Computed values

Y8C3NS4 [R-3m]; DFT (r2SCAN); plasma energy (a): 3.2 eV; plasma energy (c): 3.0 eV
ScAg2Al [Fm-3m]; DFT (r2SCAN); plasma energy: 4.9 eV; root mean square Fermi speed: 0.64 ×10⁶ m/s; states of both spins at Fermi level: 0.39 per eV per atom; electron phonon coupling lambda: 0.32; transport electron phonon coupling: 0.35; phonon energy below which half of the transport coupling lies: 9.2 meV
Sc4AgGa3 [P4/mmm]; DFT (r2SCAN); plasma energy (a): 2.9 eV; plasma energy (c): 3.0 eV
hafnium indium carbide MAX phase; PBEsol + SOC; plasma energy (a): 4.7 eV; plasma energy (c): 1.9 eV
LaMgPd [P-62m]; DFT (r2SCAN); plasma energy: 3.1 eV; root mean square Fermi speed: 0.34 ×10⁶ m/s; states of both spins at Fermi level: 0.75 per eV per atom; electron phonon coupling lambda: 0.57; transport electron phonon coupling: 0.56; phonon energy below which half of the transport coupling lies: 9.5 meV
Ca2AgSi3 [Fmmm]; DFT (r2SCAN); plasma energy: 1.9 eV; root mean square Fermi speed: 0.49 ×10⁶ m/s; coupling weighted logarithmic mean phonon energy: 20 meV; coupling weighted root mean square phonon energy: 27 meV; lambda times mean square phonon energy: 100 meV²; phonon energy below which half of lambda lies: 18 meV
LiRh2Si2 [P4/mbm]; DFT (r2SCAN); plasma energy (a): 4.2 eV; plasma energy (c): 4.4 eV
W2NiB2 [Immm]; PBEsol + SOC; plasma energy: 2.4 eV; root mean square Fermi speed: 0.29 ×10⁶ m/s; states of both spins at Fermi level: 0.25 per eV per atom; electron phonon coupling lambda: 0.22; transport electron phonon coupling: 0.23; phonon energy below which half of the transport coupling lies: 21 meV
MgB [R-3m]; DFT (r2SCAN); plasma energy: 5.8 eV; root mean square Fermi speed: 0.83 ×10⁶ m/s; states of both spins at Fermi level: 0.23 per eV per atom; electron phonon coupling lambda: 0.40; transport electron phonon coupling: 0.27; phonon energy below which half of the transport coupling lies: 58 meV